Computed values

| formula | space group | system | functional | remark | result |
|---|---|---|---|---|---|
| Na2CeNiF8 | #2 | - | r2SCAN+U | - | convex hull distance ΔE_hull 90 meV/atom; volumetric mass density 4.22 g/cm³ |
| rutile-type ZrO2 | - | - | r²SCAN | - | electron effective mass mn* (density of states) 3.0 m0; CB effective density of states at 300 K 1.3e+20 cm^-3; energy of the next conduction band above the lowest one 0.00 eV; hole mass 1.9 m0; mh* (DOS) 2.0 m0; effective density of states for holes at T = 300 K 6.8e+19 cm^-3 |
| YCs2BiSeS3 | #6 | - | DFT-LDA | - | directional harmonic mean hole mass ⟨1/mh*⟩⁻¹ 0.477 m0 |
| Pb6As2PI3 | #12 | - | r2SCAN+rVV10 | - | D(EF) 0.027 per eV per atom |
| Ni7P4 | #187 | - | r²SCAN | - | ρλ product along the least favorable axis 17.3 ×10⁻¹⁶ Ω m² |
| Ti3RhIr2Ga3 | #189 | - | r²SCAN | - | ε″ (interband, 3 eV) 15; ε″ (interband, 5 eV) 14 |
| TlSn2(PO4)3 | #167 | - | r²SCAN | - | Pugh's ductility index (B/G) 2.43; longitudinal speed of sound 6.49 km s⁻¹; transverse sound velocity 3.34 km s⁻¹; average sound speed v_avg 3.74 km s⁻¹; Debye characteristic temperature 463 K; lower limit of lattice thermal conductivity 1.3 W/(m K) |
| NpI2Br2 | P2/m | - | r2SCAN+rVV10 | - | NN Np–Br separation 2.85 Å; NN Np–I separation 2.89 Å |
| Rh2WO6 | #136 | (001)-oriented surface, 13.5 Å thick film | r2SCAN+SOC | - | surface energy 1.6 J/m^2 |
| LiAc2MnO6 | #225 | - | r²SCAN | - | mean Mn spin magnetic moment including the spin polarization it induces 2 μ_B |
| C14H18Co2N2O14 | #2 | - | r2SCAN+U+rVV10 | - | N 2p orbital occupancy per atom 3.2; band center ε_2p − E_VBM of occupied N states -4.68 eV; H 1s orbital occupancy per atom 0.5; band center ε_1s − E_VBM of occupied H states -6.82 eV; Co 3d orbital occupancy per atom 7.2; band center ε_3d − E_VBM of occupied Co states -2.23 eV |
| Ca2YbO3 | #164 | temperature: 300 | HSE | - | c-axis lattice thermal conductivity at 300 K from the Boltzmann transport equation with HSE06 5.09 W/(m K) |
| Cd4P2I3 | #61 | - | OFR2 | - | formation energy per atom -0.4 eV/atom |
| (Ta2O5)0.491(Nb2O5)0.327(SiO2)0.182 glass | - | - | r2SCAN+rVV10 | a learned potential made the glass; this method failed its lab check; its conductivities tend to be low | AF thermal conductivity at 300 K 0.660 W/(m K); coefficient of thermal diffusivity at 300 K 0.317 mm²/s |
| LiMnNiGe | F-43m | - | r²SCAN | - | D(EF) 0.17 per eV per atom |
| MgZr2Rh | #99 | at a pressure of 6 GPa | HISS | - | DOS within ~0.2 eV of EF 0.359 states/eV per atom; mean Fermi velocity ⟨vF⟩ 5.024 10⁵ m/s |
| Ca5ZnGa2 | #140 | - | r²SCAN | - | ρλ product along the least favorable axis 33.8 ×10⁻¹⁶ Ω m²; spin polarisation of the current -6 % |
| PtGeS4 | C2/m | at 600 K | r2SCAN+rVV10 | - | median group speed of heat-carrying modes in the direction of poorest heat conduction 1.5 km s⁻¹; median lifetime of phonons carrying heat along the worst-conducting direction 49 ps |
| WIr2Cu | I4/mmm | - | r²SCAN | - | volume per atom 14 A^3/atom |
| Ca2Pt4Ga3Al | #115 | - | r²SCAN | - | bulk modulus B 120 GPa |
| PaIBr3 | C2/m | - | r2SCAN+rVV10 | - | volume per atom 38 A^3/atom |
| Cu2SiSe3 | Cc | Al on Si's site, in the growth that favours it most | r2SCAN with HSE06 band edges | - | defect formation energy E^f for a mid-gap Fermi level -0.07 eV |
| Ba2InTe4 | P21/m | +1% biaxial strain in the (001) plane | PET-OMAD-S (machine-learned potential) | - | volume per atom 37 A^3/atom |
| Hf3BN5 | #62 | - | r²SCAN | - | volumetric mass density 9.99 g/cm³; energy above the convex hull of competing phases 46 meV/atom; cohesive energy (E_coh) 7.19 eV/atom |